Hf2Mo3C5 (P63/mmc) by DFT-r2SCAN => modulus of elasticity in shear 218 GPa, E-modulus 530 GPa
YbMn2 (Ama2) by DFT-r2SCAN => mean atoms-in-molecules (AIM) charge on Yb 1.16 e, mean atoms-in-molecules (AIM) charge on Mn -0.58 e
Ir2B (P63/mmc) by DFT-r2SCAN => calculated band-gap energy (incl. SOC) 0.00 eV
Rb3MnNp2Te6 (C2/m) by r²SCAN+rVV10 => formation energy per atom -1.19 eV/atom
wurtzite cadmium telluride (P63mc), -1% uniaxial strain along [0001] by sX-LDA => lowest zone-center optical phonon frequency (negative if imaginary) 27.86 cm-1
In contact to InAlAs2(001) by r²SCAN with HSE06 band edges (remark: this method failed a lab check: a barrier's change between two contacts on one III–V crystal; this method failed a lab check: a barrier's change between two nitrides or other such compounds on Si or Ge) => electron Schottky barrier 0.723 eV, hole Schottky barrier 0.637 eV
La5Cu6 (Cmmm) by DFT-r2SCAN => magnetic polarization J 0.046 T, P(E_F) 0.0 %
RbPuTeBr2 (Cmcm) by r²SCAN+rVV10 => hole mass along the a-axis 0.42 m_e, hole mass parallel to the c-axis 0.99 m_e
Sb4As2Se3 (P-3m1) by HSE06+D3 => atomic volume 24.3 Å^3/atom
TiGeO4 (Cmmm) by DFT-r2SCAN => m_h* (∥ b) 1.4 m_e, hole mass along the a-axis 1.6 m_e, hole mass parallel to the c-axis 2.4 m_e
Cu2CdSiTe2S2 (Fmm2) by DFT-HSE06 => calculated E_gap 1.17 eV
Ag2GaAlTe4 (I-4) by DFT-r2SCAN => density 5.56 g/cm3, decomposition energy (negative if stable) 1 meV/atom, E_coh 3.04 eV/atom
Ba3Al2P4 (Pnma) by DFT-HSE06 => high-frequency dielectric constant 7.53, refractive index n 2.74, birefringence magnitude 0.087, electronic zero-frequency reflectivity R(0) 0.217, electronic dipole polarizability 39.7 Å³ per formula unit
bcc W(110) grown on cubic CdSe(110) by r²SCAN+rVV10 => shortest interfacial contact distance 2.62 Å, interface dipole potential 0.78 eV
Ga4N2PAs (Amm2) by DFT (LDA) => calculated highest occupied to lowest unoccupied eigenvalue gap 0.000 eV
Ba2DyBiO6 (Fm-3m), conduction electrons by DFT-HSE06 => highest power factor normalised by the relaxation time at 300 K with a Seebeck coefficient of magnitude no less than 100 microvolts per K 9.3 ×10¹⁰ W/(m K² s)
ScVFe2 (P4/mmm) by r²SCAN + spin-orbit coupling => anisotropy constant K -0.18 MJ/m³, magnetic anisotropy energy (MAE) -0.022 meV per magnetic atom, spin magnetization 0.38 T
MnCo2 (Cmcm), (010) surface, 19.0 Å film by DFT-PBEsol (remark: doubtful) => magnetic moment per atom 0.29 μB per atom
MgHg4SSe4 (R3m) by DFT (LDA) => atomic volume 27.0 Å^3/atom
Ca2LaNbO6 (R3), at 4 GPa by DFT-HSE06 => calculated minimum direct band gap 5.416 eV
Ta2NbAsP2, slab model of the (010) surface, about 15 Å thick ({10-10} on the underlying hexagonal axes), with V for the outermost Ta by DFT-PBEsol => calculated E_gap 0.00 eV
La2Ga7Al (P-4m2) by DFT-r2SCAN => La-5d N(E_F) per eV per La atom 0.65, La-4f N(E_F) per eV per La atom 0.15, Ga-4s N(E_F) per eV per Ga atom 0.077, Ga-4p N(E_F) per eV per Ga atom 0.16, Al-3p N(E_F) per eV per Al atom 0.17
MnAl2 (I41/amd) by DFT-r2SCAN => Mn atomic magnetic moment μ(Mn) 3.01 μB
cubic TmMg(100) grown on α-BaCu2S2(100) by r²SCAN+rVV10 (remark: this method failed a lab check: work of separation) => interface separation energy 3.13 J/m2